Computed values

| Compound | Space group | System | Theory | Remark | Result | expt. |
|---|---|---|---|---|---|---|
| CeCoSiH | P4/nmm | - | MACE-MPA-0 (machine-learned potential) | - | Voigt–Reuss–Hill shear modulus 58.61 GPa; Young's modulus (Voigt–Reuss–Hill average) 145.8 GPa; elastic modulus C<sub>11</sub> 203.2 GPa; elastic modulus C<sub>12</sub> 49.31 GPa; elastic modulus C<sub>13</sub> 66.48 GPa; elastic modulus C<sub>33</sub> 109.6 GPa | - |
| LuCuCd | P6<sub>3</sub>/mmc | - | PET-MAD-S 1.6 (machine-learned potential) | - | Voigt–Reuss–Hill shear modulus 26.03 GPa; Young's modulus (Voigt–Reuss–Hill average) 70.00 GPa; Voigt-Reuss-Hill Poisson ratio ν<sub>VRH</sub> 0.345; longitudinal acoustic velocity (polycrystalline average) 3.326 km/s; polycrystalline transverse sound velocity 1.619 km/s; Debye temperature from elastic constants 201.0 K | - |
| V<sub>11</sub>Pt | Immm | - | MEAM (force field) | - | Voigt–Reuss–Hill shear modulus 57.85 GPa; Young's modulus (Voigt–Reuss–Hill average) 155.3 GPa; Voigt-Reuss-Hill Poisson ratio ν<sub>VRH</sub> 0.342; longitudinal acoustic velocity (polycrystalline average) 5.684 km/s; polycrystalline transverse sound velocity 2.785 km/s; Debye temperature from elastic constants 386.2 K | - |
| La<sub>2</sub>Ag<sub>2</sub>Al | Immm | - | SevenNet-0 (machine-learned potential) | - | Voigt–Reuss–Hill shear modulus 11.47 GPa; Young's modulus (Voigt–Reuss–Hill average) 32.10 GPa; Voigt-Reuss-Hill Poisson ratio ν<sub>VRH</sub> 0.400; longitudinal acoustic velocity (polycrystalline average) 3.200 km/s; polycrystalline transverse sound velocity 1.307 km/s; Debye temperature from elastic constants 149.1 K | - |
| RbNa<sub>2</sub>Sc<sub>3</sub>Se<sub>6</sub> | Cm | - | PBEsol | - | Voigt–Reuss–Hill shear modulus 22.94 GPa; Young's modulus (Voigt–Reuss–Hill average) 58.62 GPa; Voigt-Reuss-Hill Poisson ratio ν<sub>VRH</sub> 0.278; longitudinal acoustic velocity (polycrystalline average) 4.212 km/s; polycrystalline transverse sound velocity 2.337 km/s | - |
| AlTe | C2/m | - | HSE06+D3(BJ) | - | Voigt–Reuss–Hill shear modulus 19.76 GPa; Young's modulus (Voigt–Reuss–Hill average) 48.92 GPa; Voigt-Reuss-Hill Poisson ratio ν<sub>VRH</sub> 0.238 | - |
| SrLaPS | R3m | - | SevenNet-0 (machine-learned potential) | - | Voigt–Reuss–Hill shear modulus 27.07 GPa; Young's modulus (Voigt–Reuss–Hill average) 70.02 GPa; elastic modulus C<sub>11</sub> 91.60 GPa; elastic modulus C<sub>12</sub> 38.36 GPa; elastic modulus C<sub>13</sub> 40.42 GPa; elastic modulus C<sub>33</sub> 86.10 GPa | - |
| Ir<sub>2</sub>CuZn | C2/m | - | PET-OMat-S (machine-learned potential) | - | Voigt–Reuss–Hill shear modulus 70.80 GPa; Young's modulus (Voigt–Reuss–Hill average) 190.7 GPa; Voigt-Reuss-Hill Poisson ratio ν<sub>VRH</sub> 0.347; longitudinal acoustic velocity (polycrystalline average) 4.434 km/s; polycrystalline transverse sound velocity 2.147 km/s; Debye temperature from elastic constants 298.9 K | - |
| Cu2NiSiS4 | I-42m | - | SevenNet-l3i5 (machine-learned potential) | not the ground state | Voigt–Reuss–Hill shear modulus 24.94 GPa; Young's modulus (Voigt–Reuss–Hill average) 68.06 GPa; elastic modulus C<sub>11</sub> 102.2 GPa; elastic modulus C<sub>12</sub> 75.29 GPa; elastic modulus C<sub>13</sub> 72.97 GPa; elastic modulus C<sub>33</sub> 105.4 GPa | - |
| Yb<sub>2</sub>NiPdSb<sub>2</sub> | P-4m2 | cell parameters taken from Yb<sub>2</sub>PdPtSb<sub>2</sub> | PBEsol | doubtful: the cells may be in different spin or electronic states, so their differences needn't come from the stated change | Voigt–Reuss–Hill shear modulus 32.96 GPa; Young's modulus (Voigt–Reuss–Hill average) 84.52 GPa; elastic modulus C<sub>11</sub> 105.1 GPa; elastic modulus C<sub>12</sub> 46.44 GPa; elastic modulus C<sub>13</sub> 39.85 GPa; elastic modulus C<sub>33</sub> 119.7 GPa | - |
| Sc<sub>5</sub>GaN<sub>6</sub> | P2/m | - | MACE-MPA-0 (machine-learned potential) | - | Voigt–Reuss–Hill shear modulus 132.2 GPa; Young's modulus (Voigt–Reuss–Hill average) 323.8 GPa; Voigt-Reuss-Hill Poisson ratio ν<sub>VRH</sub> 0.224; longitudinal acoustic velocity (polycrystalline average) 8.925 km/s; polycrystalline transverse sound velocity 5.321 km/s; Debye temperature from elastic constants 783.4 K | - |
| Ga<sub>2</sub>TaSbO<sub>8</sub> | Cmmm | - | MACE-MPA-0 (machine-learned potential) | - | Voigt–Reuss–Hill shear modulus 95.23 GPa; Young's modulus (Voigt–Reuss–Hill average) 242.4 GPa; Voigt-Reuss-Hill Poisson ratio ν<sub>VRH</sub> 0.273; longitudinal acoustic velocity (polycrystalline average) 6.594 km/s; polycrystalline transverse sound velocity 3.685 km/s; Debye temperature from elastic constants 545.1 K | - |
| CdHg<sub>2</sub>Zn<sub>2</sub>Te<sub>5</sub> | R3m | - | Stillinger-Weber (force field) | - | Voigt–Reuss–Hill shear modulus 18.01 GPa; Young's modulus (Voigt–Reuss–Hill average) 47.95 GPa; elastic modulus C<sub>11</sub> 77.23 GPa; elastic modulus C<sub>12</sub> 37.18 GPa; elastic modulus C<sub>13</sub> 31.82 GPa; elastic modulus C<sub>33</sub> 71.02 GPa | - |
| La<sub>2</sub>Ag<sub>2</sub>SiGa | P3m1 | - | PET-OMat-S (machine-learned potential) | - | Voigt–Reuss–Hill shear modulus 21.82 GPa; Young's modulus (Voigt–Reuss–Hill average) 58.58 GPa; elastic modulus C<sub>11</sub> 107.7 GPa; elastic modulus C<sub>12</sub> 61.21 GPa; elastic modulus C<sub>13</sub> 47.77 GPa; elastic modulus C<sub>33</sub> 62.29 GPa | - |
| GeSi<sub>4</sub> | I4<sub>1</sub>/amd | - | r²SCAN | - | Voigt–Reuss–Hill shear modulus 66.72 GPa; Young's modulus (Voigt–Reuss–Hill average) 161.2 GPa; elastic modulus C<sub>11</sub> 189.4 GPa; elastic modulus C<sub>12</sub> 29.44 GPa; elastic modulus C<sub>13</sub> 57.81 GPa | Si0.8Ge0.2 (alloy, Fd-3m): Young's modulus = 141 GPa (polycrystal, n-type, spark plasma sintered, nanoindentation) |
| CsInH4 | F-43m | - | PET-OMAD-S (machine-learned potential) | - | Voigt–Reuss–Hill shear modulus 6.00 GPa; Young's modulus (Voigt–Reuss–Hill average) 10.56 GPa; elastic modulus C<sub>11</sub> 10.92 GPa; elastic modulus C<sub>12</sub> -1.19 GPa; elastic modulus C<sub>44</sub> 5.96 GPa; Voigt-Reuss-Hill Poisson ratio ν<sub>VRH</sub> -0.119 | - |
| LaYPtRh | Amm2 | - | PET-MAD-S 1.6 (machine-learned potential) | - | Voigt–Reuss–Hill shear modulus 24.78 GPa; Young's modulus (Voigt–Reuss–Hill average) 66.99 GPa; Voigt-Reuss-Hill Poisson ratio ν<sub>VRH</sub> 0.352; longitudinal acoustic velocity (polycrystalline average) 3.368 km/s; polycrystalline transverse sound velocity 1.611 km/s; Debye temperature from elastic constants 190.1 K | - |
| AlMo<sub>8</sub> | I4/mmm | - | PET-OMat-S (machine-learned potential) | - | Voigt–Reuss–Hill shear modulus 98.29 GPa; Young's modulus (Voigt–Reuss–Hill average) 257.9 GPa; elastic modulus C<sub>11</sub> 365.2 GPa; elastic modulus C<sub>12</sub> 161.6 GPa; elastic modulus C<sub>13</sub> 151.9 GPa; elastic modulus C<sub>33</sub> 394.9 GPa | - |
| AgSbAs<sub>2</sub> | I-42d | - | MACE-MPA-0 (machine-learned potential) | - | Voigt–Reuss–Hill shear modulus 11.03 GPa; Young's modulus (Voigt–Reuss–Hill average) 30.92 GPa; elastic modulus C<sub>11</sub> 62.77 GPa; elastic modulus C<sub>12</sub> 49.88 GPa; elastic modulus C<sub>13</sub> 46.17 GPa; elastic modulus C<sub>33</sub> 63.65 GPa | - |
| Na<sub>2</sub>SnF<sub>6</sub> | P-31m | - | PBEsol | - | Voigt–Reuss–Hill shear modulus 22.84 GPa; Young's modulus (Voigt–Reuss–Hill average) 58.41 GPa; elastic modulus C<sub>11</sub> 66.50 GPa; elastic modulus C<sub>12</sub> 26.33 GPa; elastic modulus C<sub>13</sub> 35.80 GPa | - |
| CdHgZn<sub>4</sub>S<sub>2</sub>Te<sub>4</sub> | C222 | - | Stillinger-Weber (force field) | - | Voigt–Reuss–Hill shear modulus 23.05 GPa; Young's modulus (Voigt–Reuss–Hill average) 61.76 GPa; highest Γ-point phonon frequency of the simulation cell 407.9 cm⁻¹; formation energy referenced to the I-4m2 phases of CdZn<sub>2</sub>STe<sub>2</sub> and HgZn<sub>2</sub>STe<sub>2</sub> 0.115 meV atom⁻¹; Voigt-Reuss-Hill Poisson ratio ν<sub>VRH</sub> 0.339; longitudinal acoustic velocity (polycrystalline average) 4.005 km/s | - |
| Sc<sub>2</sub>S<sub>2</sub>Te | Immm | - | MACE-MPA-0 (machine-learned potential) | - | Voigt–Reuss–Hill shear modulus 30.25 GPa; Young's modulus (Voigt–Reuss–Hill average) 73.44 GPa; Voigt-Reuss-Hill Poisson ratio ν<sub>VRH</sub> 0.214; longitudinal acoustic velocity (polycrystalline average) 4.751 km/s; polycrystalline transverse sound velocity 2.866 km/s; Debye temperature from elastic constants 321.0 K | - |
| Co3PdPt2 | Amm2 | - | PET-OMat-S (machine-learned potential) | - | Voigt–Reuss–Hill shear modulus 69.37 GPa; Young's modulus (Voigt–Reuss–Hill average) 184.0 GPa; Voigt-Reuss-Hill Poisson ratio ν<sub>VRH</sub> 0.326; longitudinal acoustic velocity (polycrystalline average) 4.401 km/s; polycrystalline transverse sound velocity 2.235 km/s; Debye temperature from elastic constants 313.8 K | - |
| K2PbSSe | P21/m | - | PET-OMat-S (machine-learned potential) | - | Voigt–Reuss–Hill shear modulus 5.30 GPa; Young's modulus (Voigt–Reuss–Hill average) 13.89 GPa; Voigt-Reuss-Hill Poisson ratio ν<sub>VRH</sub> 0.312; longitudinal acoustic velocity (polycrystalline average) 2.360 km/s; polycrystalline transverse sound velocity 1.235 km/s; Debye temperature from elastic constants 122.4 K | - |